DFT results

TaVO5 (P2_1/c, monoclinic) was studied in r2SCAN, where its unit cell volume equals 913.9 Å³ and its number of formula units Z equals 8. Nb2Te (P4/nmm, tetragonal) was studied in rVV10, where its unit cell volume (Z = 2) equals 134.5 Å³. Within PBEsol, WIr2Al (P4/mmm, tetragonal) is found to have a unit cell volume (Z = 1) of 56.15 Å³ and a volume per atom of 14.04 Å³. Within PBEsol, HfZrN2 (P-6m2, hexagonal) is found to have a unit cell volume of 46.61 Å³ and a number of atoms in the cell of 4. Ba2AgCuAs2 (P-6m2, hexagonal) was studied in HSE06, where its conventional cell volume (Z = 1) equals 160.6 Å³. BaSr2Ga2Si2 (Immm, orthorhombic) was studied in r2SCAN, where its unit cell volume equals 395.5 Å³ and its number of atoms in the cell equals 14. HfMoN2 (P-3m1, trigonal) was studied in SevenNet-l3i5 (machine-learned potential), where its unit cell volume (4 atoms) equals 44.97 Å³ and its volume per atom equals 11.24 Å³. Within PBEsol+D3, Li6S2HI (C2, monoclinic) is found to have a unit cell volume of 344.2 Å³ and a number of formula units Z of 2. Within r²SCAN+D4, ScSiTe (P4/nmm) is found to have a volume of the conventional unit cell (6 atoms) of 127.0 Å³. Sc6PAs5 (C2/m, monoclinic) was studied in PBEsol, where its unit-cell volume (24 atoms) equals 469.5 Å³ and its volume per atom equals 19.56 Å³. Ca4N2Se (Cmcm, orthorhombic) was studied in r2SCAN, where its cell volume (Z = 4) equals 555.8 Å³ and its volume per atom equals 19.85 Å³. Within PBEsol, SrNb2O5 (I41/amd) is found to have a unit cell volume of 392.3 Å³ and a number of formula units Z of 4.